First-principles data

ordered Hf0.5Zr0.5O2 (space group Cmmm), Al_{Zr} defect / r2SCAN with HSE06 band edges / no-phonon line energy for electron trapping by the defect in charge state 0: 4.30 eV / relaxation energy for electron capture in charge state 0: 1.38 eV / average phonon energy for electron capture in charge state 0: 51 meV / lower limit of the Huang-Rhys parameter for electron capture at q = 0: 26.8 / classical energy barrier to non-radiative electron capture by the defect in charge state 0: 1.56 eV / luminescence band maximum for radiative capture of an electron by the defect with charge 0: 2.93 eV
monoclinic Ag1 Al1 Ge2 O6 (space group C2/c), Mn_{Al} defect / r2SCAN with HSE06 band edges (remark: further charges may be stable) / zero-phonon line for hole capture in charge state -1: 1.97 eV